According to DFT (r2SCAN), C1 S3 Zr3 (space group P2₁/m, No. 11) has an energy above the convex hull of 13 meV atom⁻¹, a cohesive energy of the solid of 6.44 eV per atom, a D(EF) of 0.22 per eV per atom, an unrenormalised electronic heat capacity coefficient of 3.64 mJ/(mol K²) and a mass density of 4.94 g/cm³.
At the DFT (r2SCAN) level, C4 Ti3 V1 (space group Cmmm, No. 65) shows a heat capacity at 100 K and constant volume of 34.4 J/(mol K), a heat capacity at 200 K and constant volume of 96.8 J/(mol K), a heat capacity at 298 K and constant volume of 136.8 J/(mol K), a heat capacity at 600 K and constant volume of 180.0 J/(mol K) and a heat capacity at 1000 K and constant volume of 192.0 J/(mol K).